## orthorhombic Ga3B2As5 in Imm2, neutral point defect V_As (next to 1 B), 50-atom simulation cell, with respect to the elemental phases
r2SCAN+rVV10 results
remark: doubtful: it includes the strain energy of another functional's geometry
formation energy: 3.03 eV

## monoclinic Ca5Ga2Ge5 in C2/m
DFT (r2SCAN) results
reflectance (450 nm): 49 %
reflectance (550 nm): 52 %
reflectance (633 nm): 53 %
reflectance (650 nm): 52 %